DFT (r2SCAN) predicts that intermetallic ZrNb2Ru in Immm has a 450 nm reflectance of 59 %, a 550 nm reflectance of 61 %, a 633 nm reflectance of 62 % and a 650 nm reflectance of 63 %.
r2SCAN+rVV10 gives Y6SnGe2Te3 in C2/m a 450 nm reflectance of 34 %, a 550 nm reflectance of 36 %, a 633 nm reflectance of 38 % and a 650 nm reflectance of 39 %.